Formula	Symmetry	Method	Share of the lattice thermal conductivity that is tunnelling between modes at 300 K by the Boltzmann equation in r2SCAN+U [%]	Mean width of the phonons, as a share of their frequency, at 300 K by the Boltzmann equation in r2SCAN+U [%]
Mn2V3O8	C2/m	Boltzmann equation in r2SCAN+U	10.58	3.30